Computed values

compound  space group  case  functional  result
Li₂CuSb  F-43m  -1% uniaxial strain along [111]  GGA-PBEsol  lowest ω_opt(Γ) (< 0 if imaginary) 130.6 cm-1; mean phonon thermal conductivity κph at a temperature of 300 K 4.562 W m⁻¹ K⁻¹; basal-plane (⊥ c) lattice thermal conductivity at T = 300 K 4.377 W m⁻¹ K⁻¹; lattice contribution to the c-axis thermal conductivity at 300 K 4.933 W m⁻¹ K⁻¹; directionally averaged lattice thermal conductivity at 300 K without isotope scattering 4.600 W m⁻¹ K⁻¹
TiTaNb2  P4mm  -  GGA-PBEsol  lowest ω_opt(Γ) (< 0 if imaginary) 92.71 cm-1